Simulation summary

C6H10MnN8O (#2) by r2SCAN+rVV10 -> magnetic moment 0.00 μB/formula unit
CrGa (Cmcm) by DFT (LDA) (remark: another spin order may be lower) -> total magnetic moment per formula unit 0.50 μB
Ni5Pd2Pt2 (#12) by DFT-HSE06 -> magnetic moment 6.13 μB per formula unit
PbSrF4 (#123) by r2SCAN+rVV10 -> magnetic moment per formula unit 0.00 μB
ThTe2 (thorium ditelluride) (#62) by DFT-PBEsol -> magnetic moment 0.00 μB per formula unit
PtRhSb (#62) by DFT-PBEsol -> total magnetic moment 0.00 μB/formula unit
GeIrF8 (#5) by r2SCAN+rVV10 (remark: the magnetic order is undecided) -> total magnetic moment per formula unit 0.00 μB
Au3Cs4Cl (#229) by DFT-PBE -> magnetic moment 0.00 μB per formula unit
PdK4H4Te (#12) by DFT-r2SCAN -> magnetic moment per formula unit 0.00 μB
Cu5Pt7 (#25) by DFT-r2SCAN -> total spin moment 0.00 μB/formula unit
Ba2CaPuO6 (P21/c) by DFT-r2SCAN (remark: the magnetic order is undecided) -> magnetic moment per formula unit 2.0 μB
Rh2RaGe2 (#139) by DFT-r2SCAN -> magnetic moment per formula unit 0.00 μB
β-BiCsS2 by r2SCAN+rVV10 -> magnetic moment per formula unit 0.00 μB
PbIn4Co2Zr4 (#10) by DFT-r2SCAN -> net moment per formula unit 0.00 μB
(H3O)NaH3IO6 (R3) by r2SCAN+rVV10 -> net moment 0.00 μB/formula unit
Ir5Mo4Ge (#63) by DFT-r2SCAN -> net magnetic moment 0.00 μB/formula unit
Mg2LiKH6 (#12) by DFT-HSE06 -> net moment 0.00 μB/formula unit
ErAgOS (I-4m2) by DFT-PBE (remark: another spin order may be lower) -> net moment 2.86 μB/formula unit
Pd2NiAs2 (#72) by DFT-r2SCAN -> magnetic moment 0.00 μB/formula unit
calcite-type vanadium borate (#167) by DFT-PBE -> net magnetic moment 2.0 μB per formula unit
CuZrSiP (#129) by DFT-r2SCAN -> total spin moment per formula unit 0.00 μB
Nb2VO6 (P42/mnm) by r2SCAN+rVV10 -> net magnetic moment 0.00 μB per formula unit
Zr2Ti2CrN5 (Immm) by DFT-PBEsol (remark: another spin order may be lower) -> magnetic moment per formula unit 2.67 μB
PdNi8Zn7O16 (#166) by r2SCAN+U -> net moment 2.00 μB/formula unit
Os4PrB4 (#137) by DFT-PBE (remark: 4f moments left out) -> net magnetic moment 0.00 μB per formula unit
Ti2O3 (titanium(III) oxide) (#71) by DFT-r2SCAN -> total moment μ_tot 0.00 μB per formula unit
TiZrN (#65) by DFT-r2SCAN -> magnetic moment 0.00 μB per formula unit
CsCeCdSe3 (Cmcm) by rev-vdW-DF2 -> magnetic moment 1.00 μB/formula unit
Al3Co4Fe (#123) by PBEsol+SOC -> total magnetic moment 5.13 μB/formula unit
In4Pt4Dy (#194) by DFT-r2SCAN (remark: 4f moments left out) -> magnetic moment 0.00 μB/formula unit
Ni3Pd3FeMn (#38) by DFT-PBEsol (remark: another spin order may be lower) -> magnetic moment 9.65 μB per formula unit
CuCrP2S6 (CCPS) (#14) by r2SCAN+rVV10 (remark: the magnetic order is undecided) -> total spin moment per formula unit 0.00 μB